r²SCAN+rVV10 run on ZnTi2GeS6 [Pna21] finished: formation enthalpy = -1.07 eV/atom
r²SCAN+rVV10 with HSE06 band edges run on C12H6Li2O4 [P21/c], C vacancy defect, site 4e at 0.45 0.23 0.12, in equilibrium with the phases into which the crystal would decompose finished: E_form at the VBM (q = +1) = 1.03 eV, E_form at the VBM (q = 0) = 0.62 eV, E_form at the VBM (q = -1) = 4.75 eV
DFT-HSE06 run on Zn3As2O6 [Pbam] finished: calculated bandgap = 4.81 eV
DFT-r2SCAN run on Li2CrO2 [P-3m1] (remark: not the ground state) finished: density ρ = 2.550 g/cm3, nearest-neighbor distance averaged over all atoms = 1.798 Å, cell parameter a = 3.000 Å, c-axis lattice parameter = 8.177 Å, d_avg (Li site to first-shell neighbours) = 1.747 Å